Simulation summary

Compound & Symmetry & Method & Remark & Result \\
\hline
NaLaCr2O4 & P4/mmm & r2SCAN+U & - & conventional cell volume 102.7 Å³; number of atoms in the cell 8 \\
tetragonal MoO2 & - & GGA-PBE & - & conventional cell volume (6 atoms) 69.66 Å³ \\
1T-SnS2 & - & PBE+D3(BJ) & - & conventional cell volume (Z = 1) 67.55 Å³ \\
monoclinic Ni4AuIn intermetallic & C2/m & r²SCAN & - & conventional cell volume (Z = 2) 157.2 Å³ \\
cubic vanadium silicide V3Si & Pm-3m & LDA & - & conventional cell volume 50.02 Å³; number of atoms in the cell 4 \\
triclinic CaAg2SiSe3S & P1 & GGA-PBEsol & doubtful: it relaxed to a cell whose proportions differ from the given one's by over 8% & conventional cell volume 181.7 Å³; number of atoms in the cell 8; volume per atom 22.71 Å³ \\
Pb5Se4Te & R-3m & GGA-PBEsol & - & conventional cell volume (hexagonal axes) 880.5 Å³; number of atoms in the cell 30 \\
rhombohedral barium oxide Ba4O3 & R-3m & r²SCAN & - & conventional cell volume (hexagonal axes, 21 atoms) 549.4 Å³; volume per atom 26.16 Å³ \\